Calculations on Co2Ru3Si5 (R-3m) with MACE-MPA-0 (machine-learned potential) yield a V/N of 11.9 Å³ per atom.
With DFT (r2SCAN), we obtain for Ir2WZn (P4/mmm) a W 5d orbital occupancy per atom of 4.8, an EF-referenced center of mass of the occupied W 5d partial DOS of -3.36 eV, an Ir 5d orbital occupancy per atom of 8.1, an EF-referenced center of mass of the occupied Ir 5d partial DOS of -3.17 eV, a Zn 3d orbital occupancy per atom of 10 and an EF-referenced center of mass of the occupied Zn 3d partial DOS of -7.22 eV.
With DFT (r2SCAN), we obtain for Co2Hf2Pt (P4/mbm) a Bader partial charge averaged over Hf sites of 1.63 e, a Bader partial charge averaged over Co sites of -0.91 e and a Bader partial charge averaged over Pt sites of -1.44 e.
With DFT (PBEsol), we obtain for AlGaIn2Sb4 (I-42m) a frequency of the lowest Γ-point optical mode (negative values denote imaginary frequencies) of 44.49 cm^-1, a directionally averaged lattice thermal conductivity κL at room temperature of 11.42 W/mK, a 300 K lattice thermal conductivity (LTC) transverse to the c axis of 11.98 W/mK, a κL along the c axis at room temperature of 10.31 W/mK and an isotropic average of the lattice thermal conductivity tensor at room temperature in the absence of isotopic disorder of 11.49 W/mK.
Calculations on BaRhPdSi2 (I-4m2) with DFT (r2SCAN) yield a Bader partial charge averaged over Ba sites of 1.29 e, a Bader partial charge averaged over Rh sites of -0.96 e, a Bader partial charge averaged over Pd sites of -0.82 e and a Bader partial charge averaged over Si sites of 0.24 e.
Calculations on La3Co2Ga3 (C2/m) with r2SCAN+DMFT at 600 K with a fixed double counting yield a magnetic-ion PDOS normalized to the total DOS at the poorer DMFT gap edge (0 when the gap is absent or determined by a wide band) of 0.00 %.
With r2SCAN+rVV10, we obtain for Ag3Sb2Sr (C2/m) a strontium electric field gradient (Vzz) of 0.22 ×10²¹ V/m², an EFG asymmetry parameter η at the Sr site of 0.23, an abs(CQ) for Sr of 1.61 MHz and a Sr NQR frequency ν_NQR (highest line) of 0.267 MHz.
With r2SCAN with HSE06 band edges, we obtain for a vanadium dopant on a Zn site in OPYZn (R-3m) a zero-phonon line for electron capture in charge state +1 of 1.24 eV, an E_rel (e⁻ capture at q = +1) of 0.28 eV, an average phonon energy ⟨ħω⟩ for electron trapping at a defect of charge +1 of 37 meV and a peak emission energy Eem for electron capture at charge +1 (if radiative) of 0.96 eV.